Compound & Space group & Method & Result \\
\hline
NbNiV & Imma & r²SCAN & ρλ along the worst axis 15.2 ×10⁻¹⁶ Ω m²; transport spin polarisation 1 % \\
Ga2In2Mg & P4/mbm & r²SCAN & ρλ along the worst axis 10.7 ×10⁻¹⁶ Ω m² \\
F6LaRb2 & P-62m & r²SCAN & ρλ along the worst axis 116 ×10⁻¹⁶ Ω m²; transport spin polarisation -100 % \\
Al4Ir2Y & Pnma & r²SCAN & ρλ along the worst axis 31.0 ×10⁻¹⁶ Ω m² \\
BiPb3Pt & P4_2/mnm & r2SCAN+rVV10 & ρλ along the worst axis 28.6 ×10⁻¹⁶ Ω m² \\
AlB2-type TiU2 & - & r²SCAN & ρλ along the worst axis 11.3 ×10⁻¹⁶ Ω m² \\
CuGa6Ni5 & Cmmm & r²SCAN & ρλ along the worst axis 9.95 ×10⁻¹⁶ Ω m² \\
B2Nb5Sb & I4/mcm & r²SCAN & ρλ along the worst axis 36.3 ×10⁻¹⁶ Ω m² \\
Sc3PdIn3Ge2 & P-62m & r²SCAN & ρλ along the worst axis 30.8 ×10⁻¹⁶ Ω m² \\
LaYPTe & R3m & r2SCAN+rVV10 & ρλ along the worst axis 139 ×10⁻¹⁶ Ω m² \\
H2PdRb & Cmcm & r²SCAN & ρλ along the worst axis 498 ×10⁻¹⁶ Ω m² \\
CaMgCu10 & Pmmm & r²SCAN & ρλ along the worst axis 14.3 ×10⁻¹⁶ Ω m² \\
Mg2Rh3V & Cmmm & r²SCAN & ρλ along the worst axis 37.4 ×10⁻¹⁶ Ω m² \\
Bi2Cs2Gd2S & I4/mmm & r2SCAN+rVV10 & ρλ along the worst axis 314 ×10⁻¹⁶ Ω m²; transport spin polarisation 90 % \\
LiPaPt6 & P4/mmm & r²SCAN & ρλ along the worst axis 13.8 ×10⁻¹⁶ Ω m² \\
Cu2Ni3Zn2 & C2/m & r²SCAN & ρλ along the worst axis 9.39 ×10⁻¹⁶ Ω m²; transport spin polarisation 48 % \\
Fe4Co3 & R-3m & r²SCAN & ρλ along the worst axis 10.3 ×10⁻¹⁶ Ω m²; transport spin polarisation 72 % \\
C4NTi5 & Immm & r²SCAN & ρλ along the worst axis 20.0 ×10⁻¹⁶ Ω m² \\
ZrIn3 & I4/mmm & r²SCAN & ρλ along the worst axis 19.4 ×10⁻¹⁶ Ω m² \\
HfNb11 & Cmmm & r²SCAN & ρλ along the worst axis 7.76 ×10⁻¹⁶ Ω m² \\
MgSc6Y & P-6m2 & r²SCAN & ρλ along the worst axis 42.7 ×10⁻¹⁶ Ω m²; transport spin polarisation -16 % \\
CuYZn & P-62m & r²SCAN & ρλ along the worst axis 20.9 ×10⁻¹⁶ Ω m² \\
Ni2O5P & Pnma & r2SCAN+U & ρλ along the worst axis 182 ×10⁻¹⁶ Ω m²; transport spin polarisation 100 % \\
Al7Au3Lu & R-3c & r²SCAN & ρλ along the worst axis 62.3 ×10⁻¹⁶ Ω m² \\
LaScNi2P2 & P-3m1 & r²SCAN & ρλ along the worst axis 36.0 ×10⁻¹⁶ Ω m² \\
CuHfZr & P4/mmm & r²SCAN & ρλ along the worst axis 31.7 ×10⁻¹⁶ Ω m² \\
Au9Ca2SnZn2 & C222 & r²SCAN & ρλ along the worst axis 23.4 ×10⁻¹⁶ Ω m² \\
La2NiPt & P2_1/m & r²SCAN & ρλ along the worst axis 17.2 ×10⁻¹⁶ Ω m² \\
Bi2NiPdSr & P2_1/m & r²SCAN & ρλ along the worst axis 37.0 ×10⁻¹⁶ Ω m² \\
Mo5Si2Ti & P-4m2 & r²SCAN & ρλ along the worst axis 16.0 ×10⁻¹⁶ Ω m² \\
CuAu5 & P-62m & r²SCAN & ρλ along the worst axis 9.54 ×10⁻¹⁶ Ω m² \\
In3Mg2Sn2 & P-1 & r²SCAN & ρλ along the worst axis 12.1 ×10⁻¹⁶ Ω m² \\